DFT results

Compound; Symmetry; Theory; Constant-volume heat capacity at 50 K [J/(mol K)]; Constant-volume heat capacity at 100 K [J/(mol K)]; Constant-volume heat capacity at 200 K [J/(mol K)]; Constant-volume heat capacity at 298 K [J/(mol K)]; Constant-volume heat capacity at 600 K [J/(mol K)]; Constant-volume heat capacity at 1000 K [J/(mol K)]
CaFe4O6; Cmcm; r2SCAN+U; 24; 87; 180; 222; 260; 268
SnBiO₂F; P2₁/m, #11; DFT (r2SCAN); 30.0; 59.5; 93.5; 107.5; 120.0; 123.0